First-principles data

CaPtSi(1 0 1) slab in Pnma, No. 62, 2 Ca termination above Pt; r²SCAN; outward shift δz of outer Ca atoms with respect to mid-slab 0.10 Å